compound & symmetry & functional & B$_0$ [GPa] \\
\hline
InGaAl2Sb4 & Cm & DFT (PBEsol) & 50 \\